Simulation summary

rutile-type ruthenium(IV) oxide (+2% biaxial strain in the (110) plane) was studied in PBEsol, where its electron-phonon coupling parameter equals 0.756 and its 300 K electron mean free path equals 4.308 nm.
Cl on O's site in C20H14O2 [P-1] was studied in HSE06 (remark: further charges may be stable), where its (+1/0) thermodynamic transition level above the valence band edge equals 1.39 eV and its (+1/0) thermodynamic transition level below the conduction band edge equals 2.19 eV.
A sulfur substitutional on fluorine (S_F) in Sb2F7 [P2_1/m] (site 2e at 0.34 0.25 0.62) was studied in r2SCAN+rVV10 with HSE06 band edges (remark: further charges may be stable), where its emission linewidth at room temperature for electron capture by the 0 charge state equals 0.66 eV.
La2FeAlO6 (11-20) [R-3] (O-terminated, with O and O beneath, from the bulk band edges) was studied in HSE06, where its surface ionization potential equals 6.94 eV.